ordered GeI0.5Br1.5 in P-3m1, trigonal by optB88-vdW (remark: doubtful: it includes the strain energy of another functional's geometry) → energy of mixing from GeI2 and GeBr2 in the P-3m1 structure 5.196 meV/atom